First-principles data

Calculations on cubic Li3ReH6 in No. 225 with PBEsol+SOC (remark: another spin order may be lower) yield a magnetic moment per formula unit of 1.92 μB.
Calculations on Ag12Hg6PdGe5S24 in P1 with r2SCANh yield a magnetic moment per formula unit of 0.00 μB.
With r2SCAN+rVV10, we obtain for tetragonal UCl4F in No. 87 a magnetic moment per formula unit of 0.00 μB.
With r2SCAN+rVV10, we obtain for Sc2SeS2 in Immm a magnetic moment per formula unit of 0.00 μB.
With PBE, we obtain for tetragonal Sr2Sb2Te in No. 139 a magnetic moment per formula unit of 0.00 μB.
With r2SCAN+D4, we obtain for CdC2Br2 in R-3m a magnetic moment per formula unit of 0.00 μB.
Calculations on NiMn5N5 in P4/nmm with r²SCAN (remark: the magnetic order is undecided) yield a magnetic moment per formula unit of 0.00 μB.
Calculations on KV2O5 in Pmmn with PBE (remark: doubtful: a reported test of magnetic order or of stability may not show what is said of it; other calculations of this phase find no net moment) yield a magnetic moment per formula unit of 1.00 μB.
Calculations on hexagonal FGT in No. 194 with r2SCAN+rVV10 yield a magnetic moment per formula unit of 7.0 μB.
With r²SCAN, we obtain for rhombohedral Ra2BaWO6 in No. 148 a magnetic moment per formula unit of 0.00 μB.
Calculations on AgMg2InTe4 in I-42m with HSE06 yield a magnetic moment per formula unit of 0.00 μB.
Calculations on Ni3Bi2Se2 in C2/m with r²SCAN yield a magnetic moment per formula unit of 0.00 μB.
Calculations on trigonal RbMnTc2O8 in No. 147 with r²SCAN yield a magnetic moment per formula unit of 4.00 μB.
With r2SCAN+U, we obtain for monoclinic In3NpBr7 in No. 8 a magnetic moment per formula unit of 0.00 μB.
With PBEsol, we obtain for tetragonal Ti2CrIr2CuGa2 in No. 115 (remark: another spin order may be lower) a magnetic moment per formula unit of 1.16 μB.
Calculations on monoclinic Mn3NiSb3As5 in No. 6 with r²SCAN (remark: not the ground state) yield a magnetic moment per formula unit of 5.95 μB.